Crystal & Space group & Functional & Remark & Result \\
\hline
VAuZn & Cmcm & r2SCAN & - & total spin moment 0.00 μB/formula unit \\
La$_{2}$SnO$_{5}$ & Pnma & r2SCAN & - & magnetic moment 0.00 μB per formula unit \\
YCoW2O8 & P2 & r2SCAN+U & the magnetic order is undecided & total magnetic moment 0.00 μB/formula unit \\
LaNiIn2 & Cmcm & r2SCAN & - & magnetic moment per formula unit 0.00 μB \\